First-principles data

Formula, Space group, Theory, Result
Y4Zr3O12, P-1, r²SCAN+rVV10, cell volume 249.8 Å³; number of atoms in the cell 19
monoclinic Bi₃Sb₃SeS₂Te₆, Cm, LDA, volume of the unit cell 879.9 Å³; number of formula units Z 2
BiCuSeO, P4/nmm, PET-OMAD-S (machine-learned potential), conventional cell volume (8 atoms) 135.0 Å³
monoclinic KSePS, Cc, MACE-MPA-0 (machine-learned potential), unit cell volume 498.1 Å³; number of formula units Z 4